Computed values

CuAg₄Ga₇ (P3̄m1, no. 164) | r2SCAN | Cu 3d PDOS per atom integrated over occupied states 9.7 | occupied Cu 3d band centre relative to EF -3.28 eV | Ag 4d PDOS per atom integrated over occupied states 9.8 | occupied Ag 4d band centre relative to EF -5.38 eV | Ga 4s PDOS per atom integrated over occupied states 1.3 | occupied Ga 4s band centre relative to EF -5.91 eV
Ca₂PdSi₂ (P4/mbm, no. 127) | r2SCAN | Pd 4d PDOS per atom integrated over occupied states 9.4 | occupied Pd 4d band centre relative to EF -3.53 eV | Si 3p PDOS per atom integrated over occupied states 3.5 | occupied Si 3p band centre relative to EF -2.54 eV
La4CoZn (F-43m) | r2SCAN | La 5d PDOS per atom integrated over occupied states 2.4 | occupied La 5d band centre relative to EF -1.37 eV | La 4f PDOS per atom integrated over occupied states 0.2 | occupied La 4f band centre relative to EF -1.09 eV | Co 3d PDOS per atom integrated over occupied states 7.9 | occupied Co 3d band centre relative to EF -1.57 eV
Li₄PbPtO₆ (C2, no. 5) | r2SCAN | O 2p PDOS per atom integrated over occupied states 5.0 | centre of gravity of the occupied O 2p states with respect to the top of the valence band -2.88 eV
LaPdPtAl (P6̄m2, no. 187) | r2SCAN | La 5d PDOS per atom integrated over occupied states 2.0 | occupied La 5d band centre relative to EF -2.75 eV | La 4f PDOS per atom integrated over occupied states 0.2 | occupied La 4f band centre relative to EF -2.40 eV | Pd 4d PDOS per atom integrated over occupied states 9.3 | occupied Pd 4d band centre relative to EF -3.46 eV
La₂MgZn₃In₄ (P4̄m2, no. 115) | r2SCAN | La 5d PDOS per atom integrated over occupied states 2.3 | occupied La 5d band centre relative to EF -1.88 eV | La 4f PDOS per atom integrated over occupied states 0.1 | occupied La 4f band centre relative to EF -1.25 eV | Zn 3d PDOS per atom integrated over occupied states 9.9 | occupied Zn 3d band centre relative to EF -7.49 eV
SrGa3Al (I4mm) | r2SCAN | Ga 4s PDOS per atom integrated over occupied states 1.1 | occupied Ga 4s band centre relative to EF -6.52 eV | Ga 4p PDOS per atom integrated over occupied states 2.3 | occupied Ga 4p band centre relative to EF -3.30 eV | Al 3p PDOS per atom integrated over occupied states 2.3 | occupied Al 3p band centre relative to EF -3.34 eV
C₁₂H₈Ag₂N₄ (C2/c, no. 15) | r2SCAN+rVV10 | Ag 4d PDOS per atom integrated over occupied states 9.7 | centre of gravity of the occupied Ag 4d states with respect to the top of the valence band -3.05 eV | C 2p PDOS per atom integrated over occupied states 2.7 | centre of gravity of the occupied C 2p states with respect to the top of the valence band -5.55 eV | N 2p PDOS per atom integrated over occupied states 3.7 | centre of gravity of the occupied N 2p states with respect to the top of the valence band -5.08 eV